A neutral cadmium-on-zirconium antisite (Cd_Zr) in cadmium hexafluorozirconate (Fm3̄m, cubic) (32-atom cell) was studied in GGA-PBEsol, where its net spin moment of the cell equals 1.999 μB and its largest spin moment on one atom equals 0.290 μB.

Pb3O4 (P42/mbc) was studied in HSE, where its calculated band gap equals 2.08 eV. In experiments on it, the band gap is 2.1 eV (diffuse reflectance spectroscopy).

Cu₂CdSnTe₃S (Cm, monoclinic) was studied in r2SCAN+rVV10 shifted to the HSE06 gap, where its refractive index at long wavelengths equals 3.35, its electronic permittivity equals 11.2, its refractive index at 589 nm equals 3.07, its birefringence at long wavelengths equals 0.281, its birefringence at 589 nm equals 0.179 and its onset of direct absorption at 1 per μm equals 0.80 eV.

Within TASK, ZnTa2O6 (P42/mnm) (+1.5% biaxial strain in the (100) plane) is found to have a median energy of the optical transitions of 8.445 eV.

Zr2AlN (R-3m) was studied in r²SCAN, where its volume equals 16.4 Å³ per atom.

Within r2SCAN+rVV10 with HSE06 band edges, monolayer InSe on ZrTe2 (remark: this method failed a lab check: a barrier's change between two contacts, against spectra) is found to have an electron barrier of 0.959 eV and a hole barrier of 1.45 eV.

Within r²SCAN, Nb₂Be₁₇ (R3̄m, rhombohedral) (remark: metallic, and in good metals electrons carry most of the heat) is found to have a bulk over shear modulus of 0.89, a longitudinal sound speed of 10.3 km/s, a transverse sound speed of 6.93 km/s, a mean sound speed of 7.57 km/s, a Debye temperature of 1090 K and a minimum lattice thermal conductivity of 3.1 W/(m K).

LaInO₃(001) (orthorhombic perovskite type) with a Pd(111) overlayer was studied in r2SCAN+rVV10, where its spacing equals 1.73 Å.

Within r2SCAN+rVV10, Im3̄m Ta(110) with an I4₁/amd Sn(100) overlayer is found to have a work of separation of 2.87 J/m², a shortest distance across of 2.79 Å and a contact potential of -0.736 eV.

Within r2SCAN+U, Mn(BF4)F (C2/c) is found to have a largest atomic moment of 4.12 μB, a magnetisation of 0.00 T and a lead of parallel spins over the best other order of -11 meV per magnetic atom.

ZrPTe (P4/nmm) was studied in r2SCAN+rVV10, where its states at the Fermi level equals 0.23 per eV per atom.

Within r²SCAN, wurtzite ZnSe (P63mc) (remark: signs depend on the cell's orientation) is found to have a piezoelectric stress coefficient (e15) of -0.04 C/m², a piezoelectric stress coefficient (e31) of -0.06 C/m² and a piezoelectric stress coefficient (e33) of 0.01 C/m².

La4Te3SeS2 (Pm) was studied in DFT-LDA, where its hole mass (harmonic mean over directions) equals 0.908 m_e.

Within r2SCAN+rVV10, F4̄3m BAs(110) with a Pm3̄m FeRh(110) overlayer is found to have a shortest distance across of 2.07 Å and an interface dipole of 0.03 eV.

Within r2SCAN+U shifted to the HSE06 gap, BaTm₂NiO₅ (Pnma, orthorhombic) is found to have a refractive index at long wavelengths of 2.01, an electronic permittivity of 4.03, a refractive index at 589 nm of 2.05, a birefringence at long wavelengths of 0.024, a birefringence at 589 nm of 0.027 and a Abbe number of 36.

Within r2SCAN+rVV10, CsGaSnS4 (P21/m) is found to have a volume of 29.0 Å³ per atom.

Mg₃Rh₂Pt (P4/mmm, tetragonal) was studied in r²SCAN, where its resistivity times mean free path along worst axis equals 13.0 ×10⁻¹⁶ Ω m².

Within r²SCAN, MoCoP₂ (P6₃/mmc, hexagonal) is found to have a reflectance (450 nm) of 51 %, a reflectance (550 nm) of 44 %, a reflectance (633 nm) of 50 % and a reflectance (650 nm) of 50 %.

Within HSE06+SOC, the In₀.₄₃₇₅Al₀.₀₆₂₅Ga₀.₅As₀.₅P₀.₅/In₀.₁₈₇₅Al₀.₈₁₂₅As₀.₂₅P₀.₆₂₅Sb₀.₁₂₅ interface grown on GaAs(110) is found to have an electron barrier from the first layer into the second of 0.046 eV, a hole barrier from the first layer into the second of 0.257 eV, a calculated first layer's gap of 1.473 eV and a calculated second layer's gap of 1.777 eV.

Within HSEsol, B2 rhodium aluminide (Pm3̄m, cubic) (-1% biaxial strain in the (110) plane) is found to have a density of states within about 0.2 eV of the Fermi level of 0.167 states/eV per atom and a mean Fermi velocity of 8.360 10⁵ m/s.

Bi5Se5S2 (C2/m) was studied in r2SCAN+rVV10, where its states at the Fermi level per eV per atom of its element (Bi 6s) equals 0.006, its states at the Fermi level per eV per atom of its element (Bi 6p) equals 0.52, its states at the Fermi level per eV per atom of its element (Se 4p) equals 0.076 and its states at the Fermi level per eV per atom of its element (S 3p) equals 0.081.

TiFeCuGa (F-43m) was studied in r²SCAN, where its log moment slope with log volume equals 1.64 and its hydrostatic bulk modulus equals 147 GPa.

Fe₂₁Al₂B₆ (Fm3̄m, cubic) was studied in r²SCAN, where its mean Bader charge (Fe) equals 0.11 e, its mean Bader charge (Al) equals 1.48 e and its mean Bader charge (B) equals -0.89 e.

Within HSE06+SOC, holes in lithium hexafluoroplatinate(IV) (P4₂/mnm, tetragonal) (remark: The holes are so heavy that they may hop rather than move in bands, which the calculation assumes) is found to have a Seebeck coefficient at 600 K (doping 1e+18 per cm³) of 858 μV/K, a Seebeck coefficient at 600 K (doping 1e+19 per cm³) of 659 μV/K, a Seebeck coefficient at 600 K (doping 1e+20 per cm³) of 461 μV/K and a Seebeck coefficient at 600 K (doping 1e+21 per cm³) of 259 μV/K.